Simulation summary

compound, symmetry, theory, bulk modulus [GPa]
Zr12CuAl3, P4/mmm, r²SCAN, 101
rhombohedral LiRuSi₂O₆, "R3, #146", CHGNet 0.3.0 (machine-learned potential), 211